Computed values

DFT (r2SCAN) run on copper indium oxide (Cu₃InO₃) (P6₃/mmc) finished: total magnetic moment per atom = 0.00 μB per atom
DFT (r2SCAN) run on Fe₉Mo₃Co₂ intermetallic (Amm2), under 5 GPa pressure (remark: doubtful) finished: total magnetic moment per atom = 1.78 μB per atom